Simulation summary

PdPtGa₄ (P4/mmm)
functional: DFT-r2SCAN
σ_abs/V for a small spherical nanoparticle in water at λ = 400–700 nm: 26 μm²/μm³
σ_abs/V for a small spherical nanoparticle in water at λ = 700–1350 nm: 1.7 μm²/μm³

Nb₂C (Pnnm)
functional: DFT-r2SCAN
σ_abs/V for a small spherical nanoparticle in water at λ = 400–700 nm: 12 μm²/μm³
σ_abs/V for a small spherical nanoparticle in water at λ = 700–1350 nm: 4.7 μm²/μm³

HfNiAuAl (P3̄m1)
functional: DFT-r2SCAN
σ_abs/V for a small spherical nanoparticle in water at λ = 400–700 nm: 12 μm²/μm³
σ_abs/V for a small spherical nanoparticle in water at λ = 700–1350 nm: 6.2 μm²/μm³

Si₂Te₃ (P3̄1m)
functional: r2SCAN+rVV10
σ_abs/V for a small spherical nanoparticle in water at λ = 400–700 nm: 6.4 μm²/μm³
σ_abs/V for a small spherical nanoparticle in water at λ = 700–1350 nm: 2.4 μm²/μm³

Ti₂CrNi (Fm3̄m)
functional: DFT-r2SCAN
σ_abs/V for a small spherical nanoparticle in water at λ = 400–700 nm: 11 μm²/μm³
σ_abs/V for a small spherical nanoparticle in water at λ = 700–1350 nm: 3.7 μm²/μm³

Hf3B2Bi (P63/mmc)
functional: DFT-r2SCAN
σ_abs/V for a small spherical nanoparticle in water at λ = 400–700 nm: 17 μm²/μm³
σ_abs/V for a small spherical nanoparticle in water at λ = 700–1350 nm: 4.0 μm²/μm³

Hf₃Fe₂Ir (P4/mmm)
functional: DFT-r2SCAN
σ_abs/V for a small spherical nanoparticle in water at λ = 400–700 nm: 12 μm²/μm³
σ_abs/V for a small spherical nanoparticle in water at λ = 700–1350 nm: 5.7 μm²/μm³

BaNi₂SbAs (I4mm)
functional: DFT-r2SCAN
σ_abs/V for a small spherical nanoparticle in water at λ = 400–700 nm: 23 μm²/μm³
σ_abs/V for a small spherical nanoparticle in water at λ = 700–1350 nm: 12 μm²/μm³

NbTe₃ (P2₁/m)
functional: r2SCAN+rVV10
σ_abs/V for a small spherical nanoparticle in water at λ = 400–700 nm: 8.9 μm²/μm³
σ_abs/V for a small spherical nanoparticle in water at λ = 700–1350 nm: 5.9 μm²/μm³

ScTa4B6 (Cmmm)
functional: DFT-r2SCAN
σ_abs/V for a small spherical nanoparticle in water at λ = 400–700 nm: 14 μm²/μm³
σ_abs/V for a small spherical nanoparticle in water at λ = 700–1350 nm: 5.1 μm²/μm³

BaCaZn2 (P4/mmm)
functional: DFT-r2SCAN
σ_abs/V for a small spherical nanoparticle in water at λ = 400–700 nm: 35 μm²/μm³
σ_abs/V for a small spherical nanoparticle in water at λ = 700–1350 nm: 6.9 μm²/μm³

ZrRh₄Zn₂Ga (P4/mmm)
functional: DFT-r2SCAN
σ_abs/V for a small spherical nanoparticle in water at λ = 400–700 nm: 11 μm²/μm³
σ_abs/V for a small spherical nanoparticle in water at λ = 700–1350 nm: 4.9 μm²/μm³

Sr₃Ir₂Ga₉ (Immm)
functional: DFT-r2SCAN
σ_abs/V for a small spherical nanoparticle in water at λ = 400–700 nm: 17 μm²/μm³
σ_abs/V for a small spherical nanoparticle in water at λ = 700–1350 nm: 5.2 μm²/μm³

Pd₆In₂P (P6̄2m)
functional: DFT-r2SCAN
σ_abs/V for a small spherical nanoparticle in water at λ = 400–700 nm: 19 μm²/μm³
σ_abs/V for a small spherical nanoparticle in water at λ = 700–1350 nm: 6.8 μm²/μm³

SrPtSb₂ (P2₁/m)
functional: r2SCAN+rVV10
σ_abs/V for a small spherical nanoparticle in water at λ = 400–700 nm: 19 μm²/μm³
σ_abs/V for a small spherical nanoparticle in water at λ = 700–1350 nm: 7.6 μm²/μm³

YPdAl₂ (Cmcm)
functional: DFT-r2SCAN
σ_abs/V for a small spherical nanoparticle in water at λ = 400–700 nm: 19 μm²/μm³
σ_abs/V for a small spherical nanoparticle in water at λ = 700–1350 nm: 5.2 μm²/μm³

Y₃Au₄Ga₇ (C2/m)
functional: DFT-r2SCAN
σ_abs/V for a small spherical nanoparticle in water at λ = 400–700 nm: 16 μm²/μm³
σ_abs/V for a small spherical nanoparticle in water at λ = 700–1350 nm: 3.5 μm²/μm³

Ti₃NiZn₂ (P4/mmm)
functional: DFT-r2SCAN
σ_abs/V for a small spherical nanoparticle in water at λ = 400–700 nm: 15 μm²/μm³
σ_abs/V for a small spherical nanoparticle in water at λ = 700–1350 nm: 4.9 μm²/μm³

SrAgAl₂ (Cmcm)
functional: DFT-r2SCAN
σ_abs/V for a small spherical nanoparticle in water at λ = 400–700 nm: 18 μm²/μm³
σ_abs/V for a small spherical nanoparticle in water at λ = 700–1350 nm: 7.7 μm²/μm³

Sc₂Pd₄Zn₃ (C2/m)
functional: DFT-r2SCAN
σ_abs/V for a small spherical nanoparticle in water at λ = 400–700 nm: 20 μm²/μm³
σ_abs/V for a small spherical nanoparticle in water at λ = 700–1350 nm: 4.4 μm²/μm³

Y2HfZn6 (P6/mmm)
functional: DFT-r2SCAN
σ_abs/V for a small spherical nanoparticle in water at λ = 400–700 nm: 24 μm²/μm³
σ_abs/V for a small spherical nanoparticle in water at λ = 700–1350 nm: 6.2 μm²/μm³

SrIr2In9 (P6/mmm)
functional: DFT-r2SCAN
σ_abs/V for a small spherical nanoparticle in water at λ = 400–700 nm: 12 μm²/μm³
σ_abs/V for a small spherical nanoparticle in water at λ = 700–1350 nm: 2.5 μm²/μm³

Ca₃Ga₂Si₃ (Cmcm)
functional: DFT-r2SCAN
σ_abs/V for a small spherical nanoparticle in water at λ = 400–700 nm: 13 μm²/μm³
σ_abs/V for a small spherical nanoparticle in water at λ = 700–1350 nm: 8.4 μm²/μm³

CoZnGa₄ (Ibam)
functional: DFT-r2SCAN
σ_abs/V for a small spherical nanoparticle in water at λ = 400–700 nm: 11 μm²/μm³
σ_abs/V for a small spherical nanoparticle in water at λ = 700–1350 nm: 3.7 μm²/μm³

SrPt₂In₇ (I4/mmm)
functional: DFT-r2SCAN
σ_abs/V for a small spherical nanoparticle in water at λ = 400–700 nm: 15 μm²/μm³
σ_abs/V for a small spherical nanoparticle in water at λ = 700–1350 nm: 4.3 μm²/μm³

TmPtAl (Pnma)
functional: DFT-r2SCAN
σ_abs/V for a small spherical nanoparticle in water at λ = 400–700 nm: 19 μm²/μm³
σ_abs/V for a small spherical nanoparticle in water at λ = 700–1350 nm: 5.1 μm²/μm³

Hf₃Zr₂Sb₂ (C2/m)
functional: DFT-r2SCAN
σ_abs/V for a small spherical nanoparticle in water at λ = 400–700 nm: 14 μm²/μm³
σ_abs/V for a small spherical nanoparticle in water at λ = 700–1350 nm: 5.4 μm²/μm³

EuBN₂ (R3̄c)
functional: DFT-r2SCAN
σ_abs/V for a small spherical nanoparticle in water at λ = 400–700 nm: 9.4 μm²/μm³
σ_abs/V for a small spherical nanoparticle in water at λ = 700–1350 nm: 13 μm²/μm³

Zr₂Ir₃Ge (R3̄m)
functional: DFT-r2SCAN
σ_abs/V for a small spherical nanoparticle in water at λ = 400–700 nm: 14 μm²/μm³
σ_abs/V for a small spherical nanoparticle in water at λ = 700–1350 nm: 4.5 μm²/μm³

HfTi₂AuC (P4/mmm)
functional: DFT-r2SCAN
σ_abs/V for a small spherical nanoparticle in water at λ = 400–700 nm: 13 μm²/μm³
σ_abs/V for a small spherical nanoparticle in water at λ = 700–1350 nm: 4.2 μm²/μm³

CaYPt₂Ga₂ (P3̄m1)
functional: DFT-r2SCAN
σ_abs/V for a small spherical nanoparticle in water at λ = 400–700 nm: 28 μm²/μm³
σ_abs/V for a small spherical nanoparticle in water at λ = 700–1350 nm: 6.0 μm²/μm³

LaY2P (R-3m)
functional: r2SCAN+rVV10
σ_abs/V for a small spherical nanoparticle in water at λ = 400–700 nm: 26 μm²/μm³
σ_abs/V for a small spherical nanoparticle in water at λ = 700–1350 nm: 7.9 μm²/μm³